r²SCAN+rVV10 gives NaPb2BiS4 in P2/m a unit cell volume (8 atoms) of 196.7 Å³.
DFT-PBEsol predicts that HfZrTi$_2$Se$_8$ in Pmm2 has a unit cell volume of 280.8 Å³ and a number of formula units Z of 1.
DFT-PBE predicts that PtPdGeSi in Pmn21 has a unit cell volume (8 atoms) of 129.1 Å³.
vdW-DF-cx gives MgGa2GeN4 in I-4 a unit cell volume (16 atoms) of 189.9 Å³.
PBE+D3(BJ) predicts that ordered W$_{0.5}$Mo$_{0.5}$S$_2$ in R3m has a unit cell volume (hexagonal axes) of 310.9 Å³, a number of atoms in the cell of 18 and a volume per atom of 17.27 Å³.
MACE-MPA-0 (machine-learned potential) predicts that PtNiCu$_3$Al$_5$ in P4mm has a unit cell volume (10 atoms) of 131.6 Å³ and a volume per atom of 13.16 Å³.
DFT-PBEsol gives NaBa$_2$Y$_3$Ag$_3$Te$_9$ in Cmcm a unit cell volume (Z = 4) of 2179 Å³.
SevenNet-0 (machine-learned potential) gives NbP (niobium phosphide) in I4$_1$md a unit cell volume of 129.6 Å³ and a number of atoms in the cell of 8.
DFT-PBEsol predicts that TaSiP$_2$ in Amm2 has a unit cell volume of 122.6 Å³ and a number of atoms in the cell of 8.
PET-MAD-S 1.6 (machine-learned potential) predicts that In$_2$Ga$_2$AlSb$_5$ in R3m has a unit cell volume (hexagonal axes) of 943.7 Å³ and a number of formula units Z of 3.
DFT-PBEsol gives HgZn$_2$Se$_2$Te in P3m1 a unit cell volume of 157.4 Å³ and a number of formula units Z of 1.
r²SCAN+D3(BJ) predicts that Cs3AuI2 in I4/mmm has a unit cell volume (Z = 2) of 650.7 Å³ and a volume per atom of 54.22 Å³.